compound	symmetry	case	functional	remark	result
Fe3AlSi2	P4/mmm	-	r²SCAN	-	E_form -0.27 eV per atom
MgCdO2	Cm	Cl on O's site, site 2a at 0.31 0 0.46	HSE06	-	charge-state transition level (1+/0) referenced to the VBM 2.36 eV; charge-state transition level (1+/0) under the CBM 0.06 eV
NaHf2N3	P-3m1	(0001) biaxial strain, ε∥ = +1%, ε⊥ = 0	PET-MAD-S 1.6 (machine-learned potential)	without LO-TO splitting	highest phonon wavenumber at q = 0 (without LO–TO splitting) 616 cm⁻¹
6H-Ba3YIr2O9	-	neutral yttrium vacancy (V_Y), Y-rich limit	r²SCAN	-	ΔEf without atomic relaxation 10.79 eV; change in net magnetic moment 0.9 μB
Ba2La2MgTi3O12	R-3m	-	r²SCAN	-	calculated min. direct gap 2.85 eV
YRh3C	Pm-3m	-	r2SCAN+SOC	The undoped crystal's own electrons and holes change the coefficient by 10 μV/K or more up to 10²⁰ per cm³ at 300 K, up to 10²¹ at 600 K and up to 10²¹ at 900 K, and the second set's often at heavier doping and lower temperature too. Those values, of which some even have their sign reversed, hang on the overlap, and on giving electrons and holes the same relaxation time. r2SCAN can close a real gap. HSE06 gives these bands no gap	S_undoped(300 K) -10 μV K⁻¹; S_undoped(600 K) -12 μV K⁻¹; S_undoped(900 K) -5 μV K⁻¹
Ca2SiO4	P21/m	-	TASK	doubtful	hole effective mass (harmonic mean over directions) 3.019 m₀
InScSe2	C2/m	-	HSE06	-	DOS near EF (about ±0.4 eV) 0.045 states/eV per atom
AuZr7O16	P1	-	r²SCAN	the magnetic order is undecided	largest local moment 0.38 μB; saturation magnetisation μ_0M_s 0.04 T; ferromagnetic stabilization energy relative to the lowest competing magnetic order -1 meV per magnetic atom
YScRhCu	F-43m	-	r²SCAN	-	E_form -0.57 eV per atom
YAuSe2	Pmn21	-	HSE06	-	calculated min. direct gap 2.16 eV; calculated Eg (with SOC) 1.70 eV; calculated Eg^dir (with SOC) 1.90 eV
ZrNbSi2Sb2	P4mm	-	r²SCAN	-	calculated density 6.941 g/cm^3; average distance from each atom to its closest neighbor 2.756 angstrom; a 3.696 angstrom; lattice constant c 8.473 angstrom; mean bond length between the Si site and its 8 nearest neighbours 2.685 angstrom